DFT results

KNaO4Os [I-4] / HSE06 hybrid DFT / calculated bandgap energy 2.56 eV